Calculated properties

* SnPdRh [No. 194]: r2SCAN (remark: metallic, and in good metals electrons carry most of the heat) bulk/shear modulus ratio 5.24, longitudinal sound velocity 4.44 km/s, shear wave velocity 1.73 km/s, vm 1.96 km/s, Debye temperature (ΘD) 231 K, minimum phonon thermal conductivity 0.69 W m⁻¹ K⁻¹
* titanite-type TaAlCaO5 (11-2), top layer O, then O and CaAlO: r2SCAN outward relaxation of surface O atoms relative to the slab center -0.77 Å
* CaSe2O6 [No. 14]: HSE06 calculated electronic band gap 5.06 eV
* RuFeTe4 [No. 10]: r2SCAN volume 22.2 Å^3/atom